Computed values

monoclinic Ba2TeSe5 (space group Cm) was studied in r²SCAN+rVV10, where its maximum phonon wavenumber equals 229 cm-1, its average phonon frequency equals 105 cm-1, its Debye temperature ΘD based on the mean phonon frequency ⟨ω⟩ equals 202 K, its largest phonon band gap equals 38 cm-1, its zero-point energy (ZPE) equals 19.6 meV per atom and its isochoric specific heat capacity (298 K) equals 0.244 J/g·K.
monoclinic SrCu(TeO3)2 (space group C2/c) (at 600 K) was studied in r²SCAN, where its lattice component of thermal conductivity (κl) equals 1.4 W/m·K, its lattice thermal conductivity κl in the absence of isotopic disorder equals 1.4 W/m·K, its lattice thermal conductivity at a grain size of 100 nm equals 1.2 W/m·K, its lattice thermal diffusivity αL equals 0.58 mm²/s, its isochoric heat capacity per unit volume equals 2.34 MJ/(m³ K) and its heat-capacity-weighted anharmonic phonon linewidth as a percentage of frequency equals 6.0.